r²SCAN gives Sr$_{3}$Ni$_{2}$Ga$_{3}$ (Cmcm, no. 63) a cell volume (Z = 4) of 755.5 Å³.

r²SCAN predicts that Th$_{2}$Cu$_{2}$ZnGe (P$\bar{6}$m2, no. 187) has a cell volume of 124.8 Å³ and a number of atoms in the cell of 6.